{"formula": "Ti2Ru3As2", "sg": "R3m", "case": "at 600 K", "xc": "r²SCAN", "phononic part of the thermal conductivity for heat flow along the crystallographic a axis [W/m-K]": 5.9, "lattice thermal conductivity along the b axis [W/m-K]": 5.9, "κL along c [W/m-K]": 4.4}
{"formula": "Hf1 Zr3", "sg": "P6_3/mmc", "xc": "r²SCAN", "cell volume per atom [A^3/atom]": 23.2}
{"formula": "Ca1 Ga2 N4 Si1", "sg": "I-42m", "case": "at 6 GPa", "xc": "PBEsol", "lowest zone-center optical phonon frequency (negative if imaginary) [cm⁻¹]": 194.8, "ε∞ (isotropic average)": 5.874, "mean long-wavelength refractive index": 2.424}
{"formula": "Hf3 Mn8 V1", "sg": "P3m1", "xc": "r²SCAN", "maximum spin moment within an atomic sphere [Bohr magnetons]": 3.18}
{"formula": "C1 Ge1 Ti1 V1", "sg": "P-3m1", "xc": "r²SCAN", "avg. Bader vol. (Ti) [Å3]": 9.2, "avg. Bader vol. (V) [Å3]": 9.1, "avg. Bader vol. (Ge) [Å3]": 19.9, "avg. Bader vol. (C) [Å3]": 11.9}
{"formula": "Ge6 Rh7 Zr4", "sg": "Im-3m", "xc": "r²SCAN", "G-modulus [GPa]": 95.8, "Young's modulus [GPa]": 246, "Poisson's ratio ν": 0.28, "ρ [g/cm³]": 9.32, "B [GPa]": 188, "universal anisotropy index (5G_V/GR + KV/KR − 6)": 0.11}
{"formula": "K2 Mo3 O12 Th1", "sg": "C2/c", "expt.": "density = 4.75 g/cm³ (monoclinically distorted scheelite, from lattice constants, X-ray)", "xc": "r²SCAN", "hull distance [meV per atom]": 0.0, "cohesive energy [eV atom⁻¹]": 5.82, "ρ [g/cm³]": 4.72, "formation energy per atom including spin-orbit coupling [eV atom⁻¹]": -2.567}
{"formula": "Au2 Cs2 K1 P2 Rb1", "sg": "Pm", "case": "at 8 GPa", "xc": "GW (G₀W₀@r2SCAN)", "calculated VBM–CBM gap [eV]": 1.27}